Calculated properties

When a (11-23)-oriented surface of Ca₂Rh₃In in #166 is calculated with r2SCAN, the surface energy σ is 1.25 J/m².
When a (11-20)-oriented surface of InAl₂PSb₂ in #156 (thickness t = 4.3 Å) is calculated with r2SCAN+SOC (remark: doubtful: it includes the strain energy of another functional's geometry), the surface energy σ is 0.42 J/m².
We ran r2SCAN+rVV10 on a (30-2)-oriented surface of C₆O₂N₄F₆ in #14 and found that its surface energy σ is 0.12 J/m².
When a (100)-oriented surface of TiAl₆ in #12 (thickness t = 4.7 Å) is calculated with HSE06 (remark: doubtful: it includes the strain energy of another functional's geometry), the surface energy σ is 0.96 J/m².
We ran LDA on a (100)-oriented surface of HfSnGe₂O₈ in #65 (thickness t = 9.7 Å) (remark: doubtful: it includes the strain energy of another functional's geometry) and found that its surface energy σ is 1.41 J/m².
When a (211)-oriented surface of V₃B₂ in #127 is calculated with r2SCAN, the surface energy σ is 3.69 J/m².
When a (11-23)-oriented surface of Ti₂Cr₃Si in #194 (non-spin-polarized) is calculated with r2SCAN, the surface energy σ is 2.85 J/m².
When a (110)-oriented surface of Ag₄TeO₅ in #87 is calculated with r2SCAN, the surface energy σ is 0.70 J/m².
We ran r2SCAN on the (10-2) surface of Sr2P2S6 in P21/c and found that its surface energy σ is 0.30 J/m².
When the (100) surface of InGa3Al2N6 in C2 (4.8 Å film) is calculated with optPBE-vdW (remark: doubtful: it includes the strain energy of another functional's geometry), the surface energy σ is 2.17 J/m².
When the (010) surface of Cu2HgIn2S5 in C2221 is calculated with r2SCAN, the surface energy σ is 0.31 J/m².
We ran r2SCAN on a (201)-oriented surface of Zr₄V₃CrAs₄ in #11 and found that its surface energy σ is 1.83 J/m².
When the (101) surface of POBr3 in Pnma is calculated with r2SCAN+rVV10, the surface energy σ is 0.13 J/m².
When a (100)-oriented surface of FeAlN₂ in #115 is calculated with r2SCAN, the surface energy σ is 2.09 J/m².
We ran r2SCAN+rVV10 on the (21-30) surface of wurtzite GaN in P63mc and found that its surface energy σ is 2.19 J/m².
We ran r2SCAN on a (0001)-oriented surface of Ca₂Ti₇O₁₆ in #148 (outermost layer 3 O, subsurface 3 Ti) and found that its surface energy σ is 0.98 J/m².
When a (11-20)-oriented surface of MgTi₅ in #187 (thickness t = 5.8 Å) is calculated with r2SCAN, the surface energy σ is 1.75 J/m².
When the (100) surface of GdTiO3 in Pnma (8.4 Å film) is calculated with r2SCAN (remark: doubtful: it includes the strain energy of another functional's geometry), the surface energy σ is 1.25 J/m².
We ran r2SCAN on a (001)-oriented surface of BaSnGe in #62 and found that its surface energy σ is 0.40 J/m².
When the (110) surface of CsClF in I4/mmm (6.0 Å film) is calculated with r2SCAN+SOC (remark: doubtful: it includes the strain energy of another functional's geometry), the surface energy σ is 0.12 J/m².
We ran r2SCAN on the (111) surface of Y2PdSi3 in Fmmm (ending in 2 Si over 2 Y) and found that its surface energy σ is 1.22 J/m².
We ran r2SCAN+rVV10 on the (10-2) surface of Sb3Se4 in C2/m and found that its surface energy σ is 0.21 J/m².
When a (10-14)-oriented surface of HoBO₃ in #167 is calculated with r2SCAN, the surface energy σ is 0.95 J/m².
When a (001)-oriented surface of SrZr₄N₆ in #10 is calculated with r2SCAN, the surface energy σ is 0.83 J/m².